First-principles data

Q: What does r²SCAN give for BaAg3Si (P4/nmm)?
A: The bulk modulus K is 62 GPa.

Q: What does PET-OMat-S (machine-learned potential) give for TaMoSi2C4 (P3m1)?
A: The bulk modulus K is 200 GPa.